We ran HISS on YLuAgO₂ [I4mm] and found that its unit cell volume is 177.9 Å³, its number of formula units Z is 2 and its volume per atom is 17.79 Å³.

We ran r2SCAN on strontium orthogermanate (Sr₂GeO₄) [Fddd] and found that its unit cell volume is 897.7 Å³ and its number of formula units Z is 8.

When Na₂MoOBr₅ [I4mm] is calculated with r2SCAN (remark: not the ground state; doubtful: it relaxed to a cell whose proportions differ from the given one's by over 8%), the unit cell volume (18 atoms) is 582.4 Å³.

We ran PET-OMAD-S (machine-learned potential) on AuAg9InSn [P4mm] and found that its unit cell volume (Z = 1) is 210.3 Å³.

When ScGaTa₂O₈ [Cm] is calculated with revPBE, the unit cell volume is 320.7 Å³, the number of formula units Z is 2 and the volume per atom is 13.36 Å³.

We ran PBEsol on ScRhCu₂ [P4/mmm] and found that its unit cell volume is 54.70 Å³ and its number of atoms in the cell is 4.

When Sc₃Zn₄Al₂ [C2/m] is calculated with PBEsol, the unit cell volume (18 atoms) is 309.0 Å³.

We ran LDA on TiFePt2Ni4 [Pmmm] and found that its unit cell volume is 95.45 Å³ and its number of atoms in the cell is 8.

When Sr3BiO5 [Pm] is calculated with r2SCAN, the unit cell volume (18 atoms) is 310.5 Å³.

When 9R-barium germanate is calculated with r2SCAN, the unit cell volume (hexagonal axes, Z = 9) is 587.7 Å³.

We ran MS2 on CsCl-type TmCd [Pm3̄m] and found that its unit cell volume is 48.30 Å³ and its number of formula units Z is 1.

We ran PET-OMat-S (machine-learned potential) on IrCoGeSi [Pmn2₁] (remark: doubtful: it relaxed to a cell whose proportions differ from the given one's by over 8%) and found that its unit cell volume (Z = 2) is 112.7 Å³.

When tungsten (W) [Pm3̄n] is calculated with r2SCAN, the unit cell volume is 128.7 Å³ and the number of atoms in the cell is 8.

We ran PBEsol on AlRh [I4₁/amd] and found that its unit cell volume is 109.1 Å³, its number of atoms in the cell is 8 and its volume per atom is 13.63 Å³.

We ran r2SCAN on TaNb₂Bi₃ [Cm] and found that its unit cell volume (24 atoms) is 550.7 Å³.

When Mn2TiO5 [Cmc21] is calculated with r²SCAN+U, the unit cell volume (32 atoms) is 366.7 Å³.